Simulation summary

1. InSe3Y (P3m1, trigonal): HSE06 electronic permittivity 6.53, refractive index 2.55, birefringence 0.025, reflectance below the gap 0.191, electronic polarisability 22.2 Å³ per formula unit
2. YO(NO3) (Pcca): r²SCAN and r²SCAN+rVV10 electronic permittivity 3.32, ionic permittivity 5.90, refractive index 1.82, birefringence 0.050, reflectance below the gap 0.085, electronic polarisability 7.10 Å³ per formula unit
3. manganic phosphate (Pnma, orthorhombic): HSE06 electronic permittivity 3.52, refractive index 1.88, birefringence 0.149, reflectance below the gap 0.093, electronic polarisability 7.54 Å³ per formula unit [experiment: refractive index 1.92 (purpurite, single crystal, at 589 nm, greatest principal value), size of the birefringence 0.07 (purpurite, at 589 nm)]
4. KNa2BN2 (I4/mmm): HSE06 electronic permittivity 2.96, refractive index 1.72, birefringence 0.137, reflectance below the gap 0.070, electronic polarisability 8.56 Å³ per formula unit
5. cobalt fluorosilicate (R-3, rhombohedral): r²SCAN+U and HSE06 electronic permittivity 2.08, ionic permittivity 2.86, refractive index 1.44, birefringence 0.003, reflectance below the gap 0.033, electronic polarisability 5.62 Å³ per formula unit
6. Ba2NbO6Tb (I4/m, tetragonal): r²SCAN0 electronic permittivity 4.03
7. Ag5B2F12 (P-1, triclinic): HSE06 electronic permittivity 2.72, refractive index 1.65, birefringence 0.142, reflectance below the gap 0.060, electronic polarisability 21.7 Å³ per formula unit
8. Cs2H4Mg (I4/mmm, tetragonal): HSE06 electronic permittivity 3.37, refractive index 1.84, birefringence 0.059, reflectance below the gap 0.087, electronic polarisability 14.4 Å³ per formula unit